First-principles data

| compound | space group | theory | remark | ΔHf [eV per atom] |
|---|---|---|---|---|
| Y₄MgS₇ | Cm | r²SCAN | - | -2.3 |
| Fe2O(PO4) | C2/c | r²SCAN+U | - | -2.1 |
| Ga2Al5As4Sb3 | R3m | r²SCAN | - | -0.4 |
| MgCdI₂ | P6₃/mmc | WC | doubtful: it includes the strain energy of another functional's geometry | -0.7 |
| FeSeS | P2₁3 | r²SCAN | - | -0.4 |
| Mg₅PdCu₄ | P4/mmm | r²SCAN | - | -0.2 |
| NbVPt₁₄ | Imm2 | SevenNet-0 (machine-learned potential) | - | -0.3 |
| Sr₃Mg₄In₂ | C2/m | r²SCAN | - | -0.3 |
| K₂ZnSn₂Se₆ | P4/ncc | SCAN | - | -0.8 |
| Cs₄BaSr₃As₂Sb₂ | Fmm2 | r²SCAN | - | -1.0 |
| SrGeV₂O₈ | P3̄ | r²SCAN | - | -2.6 |
| Ba₃MnBi₂O₉ | P3̄m1 | r²SCAN | - | -2.2 |
| Sr6Bi2PN | P21/c | r²SCAN+rVV10 | - | -1.1 |
| ZrTa2Zn | P4mm | r²SCAN | - | -0.1 |
| zinc titanium nitride | I4₁/amd | r²SCAN | - | -1.0 |
| ScGa₂AlO₆ | C2/c | r²SCAN | - | -2.8 |